Simulation summary

r2SCAN+rVV10 predicts that trigonal Ti3S4 (space group P-3m1, no. 164) (remark: the magnetic order is undecided) has a largest atomic magnetic moment of 0.56 μB, a saturation magnetisation μ_0M_s of 0.00 T, an absolute spin polarisation at the Fermi level of 0.00 % and an energy of the lowest non-ferromagnetic order relative to the ferromagnetic state of -4 meV per magnetic atom.